| formula | space group | functional | CIELAB lightness L* | redness (a*) | colour coordinate b* | chroma in the CIE L*a*b* colour space |
|---|---|---|---|---|---|---|
| Pd<sub>8</sub>Sn<sub>2</sub>Te | I4/mmm | r2SCAN meta-GGA | 82 | 1 | 5 | 5 |
| ScAgGa | Imm2 | r2SCAN meta-GGA | 76 | 4 | 10 | 10 |
| CaIr4Zn8 | I4/mmm | r2SCAN meta-GGA | 72 | 5 | 10 | 11 |
| Nb<sub>14</sub>S<sub>5</sub> | Pnma | r2SCAN meta-GGA | 80 | 1 | 3 | 3 |